First-principles data

triclinic copper(II) tungstate in P1̄ was studied in BEEF-vdW, where its ΔEf equals -1.59 eV per atom. As measured, it has a formation enthalpy of -1105 kJ/mol (298 K). tetragonal Te₂Y(1 1 0) surface in P4/nmm was studied in r2SCAN+rVV10, where its WF equals 4.37 eV. Neutral antisite manganese on the antimony sublattice (4-fold site) in tetragonal CaMnSb₂ in P4/nmm (32-atom cell, from the pure elements) was studied in r2SCAN (remark: not the ground state), where its ΔEf equals 2.47 eV. Within HSE06, orthorhombic Al₂InN₃ in Cmc2₁ is found to have a calculated energy gap of 3.55 eV. Nb2PdSe2S4 in C2/m (at 300 K) was studied in r2SCAN+rVV10, where its cubic-to-harmonic force ratio in percent at classical thermal displacements equals 16, its percentage contribution of four-phonon processes to the scattering of heat-carrying phonons equals 5 and its coherence contribution to lattice thermal conductivity in percent equals 1. Within r2SCAN+U, rhombohedral IrMgNi₂O₆ in R3 is found to have an average Mg Bader charge of 1.76 e, an average Ni Bader charge of 1.36 e, an average Ir Bader charge of 2.21 e and an average O Bader charge of -1.12 e. tetragonal CaCo₂GeP in I4mm was studied in r2SCAN, where its principal component of the electric field gradient at the phosphorus site equals 4.76 ×10²¹ V/m² and its EFG asymmetry (P) equals 0.06. LaRu2Al2B in P4/mmm was studied in r2SCAN (remark: metallic, and in good metals electrons carry most of the heat), where its κel at room temperature from the Wiedemann–Franz relation equals 26 W/(m K), its bulk modulus divided by modulus of rigidity equals 1.40, its speed of sound (longitudinal) equals 6.36 km s⁻¹, its speed of sound (transverse waves) equals 3.85 km s⁻¹, its Debye sound velocity vD equals 4.25 km s⁻¹, its ΘD equals 494 K and its minimum lattice thermal conductivity equals 1.2 W/(m K). N-type carriers in tetragonal ordered MgTe₀.₇₅Se₀.₂₅ in P4̄m2 was studied in r2SCAN+SOC, where its S (600 K, doping 1e+18 cm⁻³) equals -410 uV/K, its S (600 K, doping 1e+19 cm⁻³) equals -221 uV/K and its S (600 K, doping 1e+20 cm⁻³) equals -87 uV/K. Within rVV10, trigonal F₆GaSnTl in P3 is found to have a frequency of the lowest Γ-point optical mode (negative values denote imaginary frequencies) of 54.30 cm-1. Within r2SCAN, monoclinic LiNbO₈Ta₂ in C2 is found to have an atomic volume of 11.5 Å3/atom. Within r2SCAN, monoclinic MgSe₆Y₅ in C2/m is found to have a D(EF) of 0.40 per eV per atom. Within r2SCAN, Ba2CaTeO6 in Fm-3m is found to have a me* (DOS) of 0.49 m₀, a Nc at room temperature of 8.5e+18 cm^-3, an energy offset of the second conduction band from the first of 1.16 eV, a hole effective mass of 2.5 m₀, a density-of-states mass md* for holes of 7.9 m₀ and a NV (300 K) of 5.5e+20 cm^-3. Within r2SCANh, orthorhombic Cu₂HgS₃SeSi in Pmn2₁ is found to have a calculated energy gap of 1.32 eV. Within r2SCAN, orthorhombic DyFe₅P₃ in Pnma is found to have a maximum sphere-projected spin moment ms without 4f moments of 2.91 μ_B, an avg. spin splitting (VBM − 1 eV to VBM) of 0.023 eV, a mean spin splitting ⟨ΔEs⟩ of the empty bands (lowest 1 eV) of 0.015 eV, a largest transport spin polarization of 6 % and an energy of the lowest competing magnetic order relative to the lowest altermagnetic order of 26 meV per magnetic atom. Within r2SCAN+rVV10, cubic holmium monobismuthide (HoBi) in Fm3̄m is found to have an imaginary part of the interband dielectric function at 3 eV of 13 and an imaginary part of the interband dielectric function at 5 eV of 9.9.